Computed values

monoclinic MoLa₂SiO₈ (No. 14) | r2SCAN meta-GGA | m_e* (DOS): 14 m_0 | effective density of states at the conduction band edge at 300 K: 1.3e+21 per cm³ | energy separation to the next conduction band: 0.00 eV | effective mass (holes): 5.1 m_0 | m_dh*: 6.5 m_0 | effective density of states for holes at T = 300 K: 4.1e+20 per cm³